Calculated properties

Ni2TaB4 (space group Immm, #71); PET-OMat-S (machine-learned potential); polycrystalline shear modulus in the Voigt-Reuss-Hill approximation: 140.4 GPa; Young's modulus (Voigt–Reuss–Hill average): 358.1 GPa; Poisson's ratio (Voigt–Reuss–Hill average): 0.276; speed of sound (longitudinal, polycrystalline): 6.981 km/s; aggregate shear-wave velocity VS: 3.885 km/s; Debye temperature ΘD from the average sound velocity: 625.9 K
InGaAl3P5 (space group R3m); GFN1-xTB (tight binding); polycrystalline shear modulus in the Voigt-Reuss-Hill approximation: 34.26 GPa; Young's modulus (Voigt–Reuss–Hill average): 88.37 GPa; elastic constant C11: 119.5 GPa; elastic constant C12: 46.50 GPa; elastic constant C13: 40.68 GPa; elastic constant C33: 136.1 GPa
PdTl2F3Cl (space group Amm2, #38); WC; polycrystalline shear modulus in the Voigt-Reuss-Hill approximation: 9.85 GPa; Young's modulus (Voigt–Reuss–Hill average): 26.17 GPa; Poisson's ratio (Voigt–Reuss–Hill average): 0.329; speed of sound (longitudinal, polycrystalline): 2.395 km/s; aggregate shear-wave velocity VS: 1.209 km/s
TiFe2Sn (space group P4/mmm); MACE-MPA-0 (machine-learned potential); polycrystalline shear modulus in the Voigt-Reuss-Hill approximation: 73.86 GPa; Young's modulus (Voigt–Reuss–Hill average): 187.9 GPa; elastic constant C11: 257.9 GPa; elastic constant C12: 71.49 GPa; elastic constant C13: 108.6 GPa; elastic constant C33: 159.7 GPa
In3P2Sb (space group Cm, #8); PBEsol; polycrystalline shear modulus in the Voigt-Reuss-Hill approximation: 26.31 GPa; Young's modulus (Voigt–Reuss–Hill average): 68.20 GPa; frequency of the highest optical mode at Γ in the computed cell: 317.0 cm⁻¹; Poisson's ratio (Voigt–Reuss–Hill average): 0.296; empirically estimated Vickers hardness: 3.974 GPa; speed of sound (longitudinal, polycrystalline): 4.189 km/s
Ag3Mn (space group I4/mmm, #139); MACE-MPA-0 (machine-learned potential) (remark: not the ground state); polycrystalline shear modulus in the Voigt-Reuss-Hill approximation: 30.25 GPa; Young's modulus (Voigt–Reuss–Hill average): 81.42 GPa; elastic constant C11: 107.5 GPa; elastic constant C12: 75.15 GPa; elastic constant C13: 79.32 GPa; elastic constant C33: 110.7 GPa
LuOF (space group R-3m); r²SCAN; polycrystalline shear modulus in the Voigt-Reuss-Hill approximation: 72.35 GPa; Young's modulus (Voigt–Reuss–Hill average): 188.6 GPa; elastic constant C11: 263.0 GPa; elastic constant C12: 116.5 GPa; elastic constant C13: 114.7 GPa
Cr7Ge (space group I4/mmm, #139); PET-OMat-S (machine-learned potential); polycrystalline shear modulus in the Voigt-Reuss-Hill approximation: 100.4 GPa; Young's modulus (Voigt–Reuss–Hill average): 242.4 GPa; elastic constant C11: 270.2 GPa; elastic constant C12: 74.17 GPa; elastic constant C13: 72.04 GPa; elastic constant C33: 263.2 GPa
ordered EuS0.25Te0.75 (space group C2/m, #12); MACE-MPA-0 (machine-learned potential); polycrystalline shear modulus in the Voigt-Reuss-Hill approximation: 26.04 GPa; Young's modulus (Voigt–Reuss–Hill average): 64.45 GPa; Poisson's ratio (Voigt–Reuss–Hill average): 0.238; speed of sound (longitudinal, polycrystalline): 3.392 km/s; aggregate shear-wave velocity VS: 1.990 km/s; Debye temperature ΘD from the average sound velocity: 206.3 K
Pt6TaSb (space group P4/mmm, #123); MACE-MPA-0 (machine-learned potential); polycrystalline shear modulus in the Voigt-Reuss-Hill approximation: 26.77 GPa; Young's modulus (Voigt–Reuss–Hill average): 76.95 GPa; elastic constant C11: 271.6 GPa; elastic constant C12: 189.3 GPa; elastic constant C13: 172.7 GPa; elastic constant C33: 239.9 GPa
TlPdSr (space group P-62m, #189); PBEsol; polycrystalline shear modulus in the Voigt-Reuss-Hill approximation: 23.57 GPa; Young's modulus (Voigt–Reuss–Hill average): 62.22 GPa; elastic constant C11: 85.66 GPa; elastic constant C12: 43.51 GPa; elastic constant C13: 46.84 GPa; elastic constant C33: 73.25 GPa
W (space group Im-3m); EAM (force field); polycrystalline shear modulus in the Voigt-Reuss-Hill approximation: 158.5 GPa; Young's modulus (Voigt–Reuss–Hill average): 405.9 GPa; elastic constant C11: 514.8 GPa; elastic constant C12: 204.8 GPa; elastic constant C44: 160.9 GPa; Poisson's ratio (Voigt–Reuss–Hill average): 0.280; vs expt.: shear modulus 160 GPa (298 K, annealed), Young's modulus 400 GPa (bulk), C11 523.3 GPa (single crystal, 300 K, adiabatic), C12 205 GPa (cubic, single crystal, 298 K, adiabatic), C44 160.8 GPa (bcc, 298 K), Poisson's ratio 0.28 (bcc)
ZnSnMg2O4 (space group Pm, #6); PBEsol; polycrystalline shear modulus in the Voigt-Reuss-Hill approximation: 29.07 GPa; Young's modulus (Voigt–Reuss–Hill average): 78.84 GPa; Poisson's ratio (Voigt–Reuss–Hill average): 0.356
ordered ZrIn0.5Ga0.5 (space group Cmmm, #65); MACE-MPA-0 (machine-learned potential); polycrystalline shear modulus in the Voigt-Reuss-Hill approximation: 43.16 GPa; Young's modulus (Voigt–Reuss–Hill average): 113.0 GPa; frequency of the highest optical mode at Γ in the computed cell: 212.1 cm⁻¹; Poisson's ratio (Voigt–Reuss–Hill average): 0.309; speed of sound (longitudinal, polycrystalline): 4.598 km/s; aggregate shear-wave velocity VS: 2.418 km/s
SnGeSiO6 (space group P312, #149); PBEsol; polycrystalline shear modulus in the Voigt-Reuss-Hill approximation: 131.5 GPa; Young's modulus (Voigt–Reuss–Hill average): 331.0 GPa; elastic constant C11: 435.2 GPa; elastic constant C12: 161.3 GPa; elastic constant C13: 136.7 GPa
Ga6P2AsSb3 (space group P3m1, #156); PET-MAD-S 1.6 (machine-learned potential); polycrystalline shear modulus in the Voigt-Reuss-Hill approximation: 36.27 GPa; Young's modulus (Voigt–Reuss–Hill average): 90.35 GPa; elastic constant C11: 110.3 GPa; elastic constant C12: 33.87 GPa; elastic constant C13: 29.28 GPa; elastic constant C33: 127.7 GPa
Cu2V3Ta (space group Amm2, #38); PET-OMAD-S (machine-learned potential); polycrystalline shear modulus in the Voigt-Reuss-Hill approximation: 52.94 GPa; Young's modulus (Voigt–Reuss–Hill average): 143.9 GPa; frequency of the highest optical mode at Γ in the computed cell: 284.5 cm⁻¹; Poisson's ratio (Voigt–Reuss–Hill average): 0.359; speed of sound (longitudinal, polycrystalline): 4.995 km/s; aggregate shear-wave velocity VS: 2.342 km/s
In6NP2As3 (space group P3m1, #156); PET-OMAD-S (machine-learned potential); polycrystalline shear modulus in the Voigt-Reuss-Hill approximation: 26.32 GPa; Young's modulus (Voigt–Reuss–Hill average): 69.27 GPa; elastic constant C11: 100.5 GPa; elastic constant C12: 45.21 GPa; elastic constant C13: 38.25 GPa; elastic constant C33: 119.8 GPa
barium triselenide (BaSe3) (space group Cmcm, #63); PBEsol; polycrystalline shear modulus in the Voigt-Reuss-Hill approximation: 8.47 GPa; Young's modulus (Voigt–Reuss–Hill average): 22.37 GPa; Poisson's ratio (Voigt–Reuss–Hill average): 0.320; speed of sound (longitudinal, polycrystalline): 2.572 km/s; aggregate shear-wave velocity VS: 1.323 km/s; Debye temperature ΘD from the average sound velocity: 138.8 K
AlSc5N6 (space group P2/m, #10); MACE-MPA-0 (machine-learned potential); polycrystalline shear modulus in the Voigt-Reuss-Hill approximation: 151.2 GPa; Young's modulus (Voigt–Reuss–Hill average): 365.8 GPa; Poisson's ratio (Voigt–Reuss–Hill average): 0.210; speed of sound (longitudinal, polycrystalline): 9.883 km/s; aggregate shear-wave velocity VS: 5.988 km/s; Debye temperature ΘD from the average sound velocity: 885.3 K
AlIr6Zn5 (space group Immm, #71); PET-OMat-S (machine-learned potential); polycrystalline shear modulus in the Voigt-Reuss-Hill approximation: 86.45 GPa; Young's modulus (Voigt–Reuss–Hill average): 227.5 GPa; Poisson's ratio (Voigt–Reuss–Hill average): 0.316; speed of sound (longitudinal, polycrystalline): 4.634 km/s; aggregate shear-wave velocity VS: 2.404 km/s; Debye temperature ΘD from the average sound velocity: 332.8 K
Gd3ZnO (space group R-3m, #166), at the lattice parameters of MgGd3O; SevenNet-0 (machine-learned potential); polycrystalline shear modulus in the Voigt-Reuss-Hill approximation: 24.45 GPa; Young's modulus (Voigt–Reuss–Hill average): 61.25 GPa; elastic constant C11: 72.46 GPa; elastic constant C12: 23.76 GPa; elastic constant C13: 27.73 GPa; elastic constant C33: 68.26 GPa
GaCuHf (space group P-62m, #189); MACE-MPA-0 (machine-learned potential); polycrystalline shear modulus in the Voigt-Reuss-Hill approximation: 56.59 GPa; Young's modulus (Voigt–Reuss–Hill average): 147.4 GPa; elastic constant C11: 188.1 GPa; elastic constant C12: 72.69 GPa; elastic constant C13: 107.2 GPa; elastic constant C33: 167.1 GPa
Cd4MgSe2Te3 (space group Imm2); PBEsol; polycrystalline shear modulus in the Voigt-Reuss-Hill approximation: 13.81 GPa; Young's modulus (Voigt–Reuss–Hill average): 37.49 GPa; Poisson's ratio (Voigt–Reuss–Hill average): 0.358; speed of sound (longitudinal, polycrystalline): 3.412 km/s; aggregate shear-wave velocity VS: 1.606 km/s